DFT results

CuAu6Ge (I4/mmm, No. 139)
functional: r²SCAN
ratio of absorption cross-section to particle volume for a small sphere suspended in water at wavelengths of 400 to 700 nm: 22 μm²/μm³
ratio of absorption cross-section to particle volume for a small sphere suspended in water at wavelengths of 700 to 1350 nm: 2.9 μm²/μm³